First-principles data

When the Sn_Hf–H_i center in m-HfO2 is calculated with r2SCAN meta-GGA, the metastable (1+/0) donor level above the valence band is 3.69 eV, the metastable (0/1-) acceptor level above the valence band is 2.77 eV, the metastable (1-/2-) double acceptor level above the valence band is 4.22 eV and the metastable (2-/3-) triple acceptor level above the valence band is 3.65 eV.